Q: What does SevenNet-l3i5 (machine-learned potential) give for FeBa2O2F2 (I4/mmm)?
A: The unit cell volume is 242.5 Å³, the number of atoms in the cell is 14 and the volume per atom is 17.32 Å³.

Q: What does r²SCAN+SOC give for intermetallic WNb2Mo5 (I4/mmm)?
A: The unit cell volume is 258.8 Å³ and the number of atoms in the cell is 16.